Computed values

compound & space group & case & theory & result \\
\hline
ScFe4Zn & F-43m & - & r2SCAN & plasma energy 3.68 eV; root mean square (RMS) electron velocity on the Fermi surface 4.18 ×10⁵ m/s; λ × ρ$_{0}$ 18.6 ×10⁻¹⁶ Ω m²; degree of spin polarization of the current 64 % \\
Ti$_{5}$Mo$_{4}$Ru & P4/mmm & - & HISS & theoretical band-gap energy 0.00 eV \\
IrSbTe & P213 & - & r2SCAN & Fröhlich α for holes 0.18; Frohlich parameter (electron) 0.32 \\
C$_{18}$H$_{22}$Cl$_{4}$N$_{10}$O$_{3}$Re$_{2}$ & C2/m & - & r2SCAN+rVV10 & m$_{e}$* (20° from [101]) 16 m_0; conduction-band effective mass along b 47 m_0 \\
RhNiAgIn3 & Amm2 & -2% biaxial strain in the (001) plane & PBEsol & atomic volume 16.4 Å³ per atom \\
SmCo3B2 & P6/mmm & uniaxial strain ∥ [0001]: -3.6% & PBEsol & mean density of states in a window of roughly ±0.2 eV centred on E$_{F}$ 1.844 states/eV per atom; spin polarisation near the Fermi level 67.46 %; maximum local spin moment 5.297 Bohr magnetons; E$_{strain}$ 4.086 meV per atom; uniaxial stress σ (positive in tension) -1.921 GPa \\
NaPuVBr$_{6}$ & P-31c & - & r2SCAN+U+rVV10 shifted to the HSE06 gap & theoretical optical absorption onset relative to E$_{g}$ 0.11 eV; direct absorption onset at α = 10 μm⁻¹ 5.09 eV; direct absorption coefficient at 589 nm 0.00 per μm; ideal solar conversion efficiency of a 0.5 micron thick PV cell without phonon-assisted absorption 5.4 % \\
TiTe$_{2}$(0001) [P-3m1] grown on Te(10-10) [P3$_{1}$21] & - & - & r2SCAN+rVV10 & shortest film–substrate distance 3.46 Å; dipole-induced potential shift at the interface 0.29 eV \\
V$_{4}$AlC$_{2}$P & P-6m2 & - & r2SCAN & unscreened free-carrier plasma energy ħω_p 3.07 eV; smallest principal Drude plasma energy ħω_p 1.70 eV; ħω of the lowest plasmon 21.87 eV; opaque-surface solar absorptance α$_{sol}$ 46 %; T$_{vis}$ of a 10 nm film 23 %; spectral width of the hyperbolic regime 0.00 eV \\
MnAgZn$_{4}$ & P4/mmm & - & r2SCAN & colour parameter L* 83; a* coordinate in CIELAB color space 1; CIE 1976 b* coordinate -4; chroma in the CIE L*a*b* colour space 4 \\
ZrPtNi$_{4}$ & F-43m & - & N12 & ν (Hill average) 0.318; longitudinal acoustic velocity (polycrystalline average) 5.342 km s⁻¹; S-wave velocity of the polycrystalline material 2.758 km s⁻¹; Debye temperature from elastic wave velocities 395.4 K \\
NaLi$_{2}$AcP$_{2}$ & P-3m1 & - & PBEsol & lowest zone-centre optic mode frequency (negative when imaginary) 101.4 cm^-1 \\
Fe2NiSi & Imm2 & - & rev-vdW-DF2 & theoretical band-gap energy 0.00 eV \\
Sc3Sn & I4/mmm & - & r2SCAN & scandium 3d density of states at the Fermi energy per eV per scandium atom 1.11; tin 5s density of states at the Fermi energy per eV per tin atom 0.009; tin 5p density of states at the Fermi energy per eV per tin atom 0.14 \\
La$_{2}$Pt$_{7}$Al$_{12}$ & P-6 & - & r2SCAN & reflectivity for light of wavelength 450 nm 45 %; reflectivity for light of wavelength 550 nm 48 %; reflectivity for light of wavelength 633 nm 52 %; reflectivity for light of wavelength 650 nm 53 % \\
Cr5MnSi2 & P-4m2 & - & r2SCAN & density of electronic states at ε$_{F}$ 0.64 per eV per atom \\